Calculated properties

Ti4MoWSe2Te10 (space group Cm), -3% uniaxial strain along [010]; r2SCAN+rVV10; longest center-to-vertex distance in the Te coordination polyhedron 2.793 Å; mean transverse normal strain 0.918 %
Rh2Zn4GeSi (space group P-6m2); r²SCAN; electric field gradient V_zz at Ge 19.9 ×10²¹ V/m²; Ge-site field-gradient asymmetry parameter 0.00; Ge quadrupolar coupling constant C_Q (absolute value) 94.4 MHz; highest NQR transition frequency for Ge 15.7 MHz; electric field gradient V_zz at Si 7.57 ×10²¹ V/m²; Si-site field-gradient asymmetry parameter 0.00
C7H12N2O2 (space group P-1); r2SCAN+rVV10; effective mass m_n* for electrons 28° away from [1−10] 2.4 m0; effective mass m_n* for electrons 10° away from [11−1] 8.0 m0; effective mass of conduction electrons along a direction inclined 26° to the reciprocal lattice vector a* 10 m0
Ta3Au–SiGe (110) interface; r2SCAN with HSE06 band edges (remark: this method failed its lab check); Schottky barrier height for electrons 0.62 eV; Schottky barrier height for holes 0.42 eV
ZnMoN2 (space group P63mc); r²SCAN; 298 K rms displacement ⟨u_c²⟩^(1/2) of zinc atoms 0.050 Å; square root of the mean-square displacement (MSD) of Zn along an axis normal to c at 298 K 0.092 Å; 298 K rms displacement ⟨u_c²⟩^(1/2) of molybdenum atoms 0.042 Å; square root of the mean-square displacement (MSD) of Mo along an axis normal to c at 298 K 0.043 Å; 298 K rms displacement ⟨u_c²⟩^(1/2) of nitrogen atoms 0.056 Å; square root of the mean-square displacement (MSD) of N along an axis normal to c at 298 K 0.061 Å
C4H6N10 (space group P21/c); r2SCAN+rVV10; energy above the hull (EAH) 182 meV atom⁻¹; E_coh per atom 4.64 eV per atom; ρ_calc 1.83 g cm⁻³
Sc4NiZn2Ga (space group R-3m); r²SCAN; unscreened plasma energy of the conduction electrons 3.76 eV; minimum unscreened ħω_p over polarizations 3.69 eV; lowest plasmon excitation energy 13.59 eV; solar absorptance of an opaque sample 48 %; fraction of daylight transmitted by a 10-nm-thick film 31 %; energy width ΔE of the hyperbolic window 0.00 eV
magnesium carbonate (space group P321), temp. 600 K; r²SCAN; phonon frequency below which 50% of the heat is carried for a grain size of 100 nm 135 cm^-1; phonon frequency below which 90% of the heat is carried for a grain size of 100 nm 268 cm^-1
CuCd2TeO6 (space group C2/m); HSE; theoretical lowest direct bandgap 2.66 eV; bandgap calculated with spin–orbit coupling (SOC) 2.61 eV
tungsten sulfide selenide (space group P-6m2), selenium-on-tungsten antisite defect (Se(W)), 1d position, fractional coordinates 1/3, 2/3, 0.5; r2SCAN+rVV10 with HSE06 band edges; (0/-) defect level above the top of the valence band 0.99 eV; (0/-) defect level below the bottom of the conduction band 0.19 eV
ZrCr2 (space group Cmcm), (010) surface, ending in Cr over 2 Zr; r²SCAN; E_surf 1.90 J m⁻²
NaScBi2O6 (space group R3), substitutional tellurium on the bismuth site (Te(Bi)) (site 1 of 2), substitution level 1/8; HSE; theoretical max. energy gap near E_F 1.433 eV; theoretical energy of the lowest unoccupied state relative to the highest occupied state 0.000 eV
ordered Hf0.5Zr0.5O2 (space group Pc), scandium–hydrogen defect pair (Sc(Hf)–H(i)), ordered arrangement of the alloy atoms; HSE; spin magnetic moment in the +1 charge state 1 μB; spin magnetic moment in the 0 charge state 0 μB; spin magnetic moment in the -2 charge state 0 μB
SrMg14CoO16 (space group Pmmm); r2SCAN+U; avg. Bader vol. (Sr) 12.9 Å^3; avg. Bader vol. (Mg) 4.7 Å^3; avg. Bader vol. (Co) 8.9 Å^3; avg. Bader vol. (O) 14.5 Å^3
KLiO (001) surface (space group Cmce), 9.6 Å thick; r2SCAN+D3(BJ)-ATM; surface ionisation energy 4.28 eV
laitakarite (Bi4Se3) (space group R-3m), under biaxial strain of +3% in the (0001) plane; GFN1-xTB (tight binding); E(ε) − E(0) 10.46 meV atom⁻¹; average in-plane normal stress (+ tensile, − compressive) 2.054 GPa
LiThRhGe2 (space group I-4m2); r²SCAN; atomic volume 18.3 Å³/atom
ZnHfN2 (space group P3m1), uniaxial [0001] strain of +3%; evGW0@r2SCAN; theoretical smallest direct gap 3.378 eV
Ni2In3 (01-11) (P-3m1)/SrTiO3 (110) (Pm-3m) contact; r2SCAN+rVV10 with HSE06 band edges (remark: this method failed a lab check: a barrier's change between two metals on one substrate); Schottky barrier height for electrons 0.15 eV; Schottky barrier height for holes 3.18 eV
Np2O2Cl4F (space group C2/m); r2SCAN+U; Np–O nearest-neighbor distance 1.88 Å; Np–F nearest-neighbor distance 2.21 Å; Np–Cl nearest-neighbor distance 2.69 Å
Cd3NpO6 (space group R-3); r²SCAN; heat of formation -1.99 eV per atom
PbCl2-type ThS2 (space group Pnma); r²SCAN; average partial charge on thorium by Bader partitioning 2.39 e; average partial charge on sulfur by Bader partitioning -1.20 e
C14H10CdO6 (space group P2/c); r2SCAN + spin-orbit coupling; valence-band spin splitting 0.00 meV; linear spin-splitting coefficient for holes 0.00 eV Å; spin-orbit-induced spin splitting in the conduction band 0.00 meV; coefficient α of the linear-in-k spin splitting in the conduction band 0.00 eV Å
KCuSe (space group Cmcm); HSE; theoretical band gap 2.53 eV
half-Heusler MnAuSn (110) surface; r²SCAN; work function Φ 4.52 eV
NaTl(BH4)2 (space group R-3m); r²SCAN; heat of formation -0.23 eV per atom
Sr3YAg4 (space group P4/mmm); r²SCAN; K_0 37 GPa
wurtz-stannite Ag2CdGeS4, substitutional promethium on the cadmium site (Pm(Cd)), at the defect's most favorable μ limit; r2SCAN with HSE06 band edges (remark: further charges may be stable); E_form at the VBM (q = +1) -0.04 eV; E_form at the VBM (q = 0) 1.69 eV; E_form at the VBM (q = -1) 3.75 eV
h-boron nitride, silicon at an interstitial site (Si(i)), at the defect's most favorable μ limit; r2SCAN+rVV10 with HSE06 band edges; defect formation energy E^f for a mid-gap Fermi level 6.45 eV
Be5Zr (space group P6/mmm); PET-OMAD-S (machine-learned potential); Hill-averaged shear modulus G_H 97.88 GPa; VRH-averaged elastic modulus E 228.0 GPa; elastic tensor component C11 211.0 GPa; elastic tensor component C12 86.55 GPa; elastic tensor component C13 40.98 GPa; elastic tensor component C33 260.0 GPa
GdAg2Zn3 (space group P6/mmm), gadolinium-155 Mössbauer spectra; r²SCAN; isomer shift δ at the Gd site referred to a source embedded in SmPd3 0.49 mm/s; Gd Mössbauer quadrupole coupling constant e²qQ 3.39 mm/s; electric field gradient V_zz at Gd 7.71 ×10²¹ V/m²; Gd-site field-gradient asymmetry parameter 0.00
BaSrAuGe2Si (space group Fmmm); r²SCAN; small-sphere absorption in water over the 400–700 nm range 12 μm²/μm³; small-sphere absorption in water over the 700–1350 nm range 6.5 μm²/μm³